First-principles data

When Y₃SeBr₇ (No. 156) is calculated with r2SCAN+rVV10 shifted to the HSE06 gap, the refractive index at long wavelengths is 1.96, the electronic permittivity is 3.83, the refractive index at 589 nm is 2.02, the birefringence at long wavelengths is 0.061, the birefringence at 589 nm is 0.072 and the Abbe number is 21.

When CrCsGeTe₃ (No. 11) is calculated with r2SCAN+rVV10 shifted to the HSE06 gap, the refractive index at long wavelengths is 3.30, the electronic permittivity is 10.9, the refractive index at 589 nm is 3.18, the birefringence at long wavelengths is 1.030, the birefringence at 589 nm is 0.640 and the onset of direct absorption at 1 per μm is 1.06 eV.

When TaTlSe₃ (No. 62) is calculated with r2SCAN+rVV10 shifted to the HSE06 gap, the refractive index at long wavelengths is 3.74, the electronic permittivity is 14.0, the refractive index at 589 nm is 3.53, the birefringence at long wavelengths is 0.957, the birefringence at 589 nm is 1.183 and the onset of direct absorption at 1 per μm is 0.82 eV.

We ran r2SCAN shifted to the HSE06 gap on Bi₂Sr₂O₅ (No. 14) and found that its refractive index at long wavelengths is 2.17, its electronic permittivity is 4.71, its refractive index at 589 nm is 2.26, its birefringence at long wavelengths is 0.141, its birefringence at 589 nm is 0.185 and its Abbe number is 16.